compound & space group & system & functional & remark & result & observed \\
\hline
CdSnSSe & R-3m & - & PET-MAD-S 1.6 (machine-learned potential) & without LO-TO splitting & ω$_{max}$(Γ) 237 cm⁻¹ & - \\
NaAuS & P63/mmc & - & PET-MAD-S 1.6 (machine-learned potential) & - & E$_f$ -0.64 eV per atom & - \\
MnPd4Au4 & I4/mmm & - & r2SCAN with spin–orbit coupling & - & orbital moment of Pd for c-axis magnetisation 0.004 Bohr magnetons; orbital moment of Au for c-axis magnetisation 0.008 Bohr magnetons; palladium orbital moment m$_{orb}$ for S ∥ a 0.003 Bohr magnetons; gold orbital moment m$_{orb}$ for S ∥ a 0.008 Bohr magnetons & - \\
stannite Ag$_2$CdSnS$_4$ & - & Cd$_\text{Ag}$ center & hybrid DFT (HSE06) & further charges may be stable & (+/0) defect level above the top of the valence band 1.29 eV; (+/0) defect level below the bottom of the conduction band 0.02 eV & - \\
Zn$_4$Se$_3$S & #215 & electron carriers & PBEsol on HSE06 bands & - & total DOS mass m$_d$* at T = 300 K 0.15 m0; effective DOS at 300 K 0.15 ×10¹⁹ per cm³; model-predicted Seebeck coefficient α at a doping level of 1e18 cm⁻³ and T = 300 K -220 μV K⁻¹; modeled maximum power factor at 300 K 4.9 μW/(cm K²); optical permittivity ε$_{opt}$ 5.80; ε$_s$ 9.0 & - \\
scandium niobium oxide (Sc$_{11}$Nb$_3$O$_{24}$) & #1 & electron carriers & HSE06 with spin–orbit coupling & The electrons are so heavy that they may hop rather than move in bands, which the calculation assumes & S at carrier concentration 1e+18 cm⁻³ and T = 600 K -758 μV K⁻¹; S at carrier concentration 1e+19 cm⁻³ and T = 600 K -560 μV K⁻¹; S at carrier concentration 1e+20 cm⁻³ and T = 600 K -361 μV K⁻¹; S at carrier concentration 1e+21 cm⁻³ and T = 600 K -160 μV K⁻¹ & - \\
La-Au-Ga compound La$_6$AuGa & #139 & - & DFT (r2SCAN) & - & V$_{zz}$(Ga) -2.93 ×10²¹ V/m²; η of the EFG at Ga 0.00; Ga quadrupolar coupling constant C$_Q$ (absolute value) 12.1 MHz; highest-frequency Ga NQR line 6.06 MHz & - \\
Ba6HfO8 & Fm-3m & electrons & r2SCAN with spin–orbit coupling & - & S at carrier concentration 1e+18 cm⁻³ and T = 600 K -528 μV K⁻¹; S at carrier concentration 1e+19 cm⁻³ and T = 600 K -332 μV K⁻¹; S at carrier concentration 1e+20 cm⁻³ and T = 600 K -156 μV K⁻¹; S at carrier concentration 1e+21 cm⁻³ and T = 600 K -90 μV K⁻¹ & - \\
Sc-V-Ru compound ScV$_4$Ru$_5$ & #123 & - & DFT (r2SCAN) & - & ħω_p 3.39 eV; root-mean-square Fermi velocity 2.53 ×10⁵ m/s; bulk resistivity × electron mean free path 12.5 ×10⁻¹⁶ Ω m²; lowest plasma frequency ω$_p$ 1.61 eV; largest principal value of ω$_p$ 3.99 eV; ρλ along the most favorable axis 9.01 ×10⁻¹⁶ Ω m² & - \\
Ba$_3$Bi$_2$TeO$_9$ & #165 & - & hybrid DFT (HSE06) & - & computed min. direct gap 3.23 eV & - \\
barium bismuth oxide (Ba$_4$Bi$_2$O$_9$) & #2 & - & DFT (r2SCAN) & - & highest infrared-active longitudinal optical mode frequency 642 cm⁻¹ & - \\
TiSiO4 & Pnc2 & - & PET-MAD-S 1.6+D3(BJ) (machine-learned potential) & without LO-TO splitting & ω$_{max}$(Γ) 879 cm⁻¹ & - \\
La-Cu compound La$_2$Cu$_3$ & #64 & - & DFT (r2SCAN) & - & cell volume per atom 20.9 A^3/atom & - \\
yttrium scandium telluride (Y$_2$ScTe$_4$) & #12 & - & DFT (r2SCAN) & - & total magnetic moment per atom 0.00 μB/atom & - \\
a-NbO (atomic ratio Nb:O = 28.6:71.4) & - & Cu$_\text{i}$ center, mean over sites & hybrid DFT (HSE06) & this method failed its lab check; a learned potential made the glass; the carrier often lies away from the defect & (+/0) defect level above the top of the valence band 3.89 eV; (+/0) defect level below the bottom of the conduction band 0.42 eV; (0/−) defect level above the top of the valence band 3.94 eV; (0/−) defect level below the bottom of the conduction band 0.37 eV; (+/−) defect level above the top of the valence band 3.92 eV; (+/−) defect level below the bottom of the conduction band 0.39 eV & - \\
Ca-Pt-Ag compound Ca$_6$PtAg & #38 & - & DFT (r2SCAN) & - & E$_f$ -0.40 eV per atom & - \\
silver gallium selenide (AgGaSe$_2$) & #115 & - & hybrid DFT (HSE06) & - & optical permittivity ε$_{opt}$ 7.06; index of refraction 2.66; birefringence 0.041; optical reflectivity at photon energies below E$_g$ 0.205; α$_{el}$ 15.6 Å³ per formula unit & AgGaSe2 (I-42d): size of the birefringence = 0.0328 (ne < no); AgGaSe2 (chalcopyrite, I-42d): electronic permittivity = 6.8, refractive index = 2.8 \\
Zr2SSeTe2 & P3m1, #156 & uniaxially strained by +1.6% along [11-20], zero transverse strain & rVV10 & - & electronic density of states near the Fermi level (within about 0.2 eV) 0.488 states/eV per atom; strain energy per atom 1.675 meV per atom; uniaxial stress σ (positive in tension) 1.296 GPa & - \\
KBaNiIrO6 & C2/m & - & DFT (r2SCAN) & - & E$_f$ -1.55 eV per atom & - \\
lanthanum iron rhodium germanide (La$_2$FeRhGe$_4$) & #38 & +1.5% biaxial strain in the (010) plane & DFT (PBEsol) & - & computed bandgap energy 0.00 eV & - \\
Ir4CuZnGa2 & P4/mmm & - & PET-MAD-S 1.6 (machine-learned potential) & - & cell volume per atom 13.4 A^3/atom & - \\
calcium indium silicide (Ca$_5$In$_2$Si$_2$) & #64 & - & DFT (r2SCAN) & - & R(450 nm) 55 %; R(550 nm) 42 %; R(633 nm) 45 %; R(650 nm) 45 % & - \\
Na-Ba-Sr compound Na$_8$BaSr$_3$ & #156 & - & DFT (r2SCAN) & - & hyperbolic spectral bandwidth Δ(ħω) 0.00 eV; mean interband ε″ (800–2500 nm) 20 & - \\
potassium silver vanadium oxide (KAg$_2$VO$_4$) & #121 & - & HISS & - & computed bandgap energy 3.52 eV & - \\
potassium metagermanate (K$_2$GeO$_3$) & #36 & - & DFT (r2SCAN) & - & E$_{hull}$ 15 meV per atom; E$_{coh}$ 4.27 eV per atom; ρ$_{calc}$ 3.05 g/cc & K2GeO3 (phase not stated): density = 3.4 g/cm³ (294.65 K) \\
rubidium indium neptunium bromide (RbIn$_2$NpBr$_6$) & #146 & - & r2SCAN+rVV10 & - & cell volume per atom 37.8 A^3/atom & - \\
Na$_3$MoO$_3$F$_3$ & #146 & - & DFT (r2SCAN) & - & barrier height for polarisation switching, upper bound 357 meV per atom; ideal polarisation reversal field (upper limit) 114 MV/cm; energy difference ΔE (non-polar reference minus polar structure) 357 meV per atom & - \\
Zr-Pt-Ni-Pd compound Zr$_4$Pt$_2$NiPd & #6 & - & hybrid DFT (HSE06) & - & computed bandgap energy 0.00 eV & - \\
anti-Ruddlesden–Popper Ca$_4$As$_2$O & #139 & electron carriers & HSE06 with spin–orbit coupling & - & highest power factor normalised by the relaxation time at 300 K 2.8 ×10¹⁰ W/(m K² s); highest power factor normalised by the relaxation time at 600 K 7.0 ×10¹⁰ W/(m K² s); highest power factor normalised by the relaxation time at 900 K 15 ×10¹⁰ W/(m K² s) & - \\
Tl$_2$MoI$_4$Cl$_2$ & #2 & - & r2SCAN+U+rVV10 & - & m$_e$* at 8° from b 0.83 m0; electron effective mass m$_e$* along the a direction 3.0 m0 & - \\
gallium(III) sulfide (Ga$_2$S$_3$) & #8 & electron carriers & HSE06 with spin–orbit coupling & - & highest power factor normalised by the relaxation time at 300 K 7.2 ×10¹⁰ W/(m K² s); highest power factor normalised by the relaxation time at 600 K 22 ×10¹⁰ W/(m K² s); highest power factor normalised by the relaxation time at 900 K 41 ×10¹⁰ W/(m K² s) & - \\
Na$_3$Tl(TeO$_3$)$_2$ & #147 & - & DFT (r2SCAN) & - & Bader volume averaged over Na sites 8.8 Å³; Bader volume averaged over Tl sites 27.6 Å³; Bader volume averaged over Te sites 22.1 Å³; Bader volume averaged over O sites 18.2 Å³ & - \\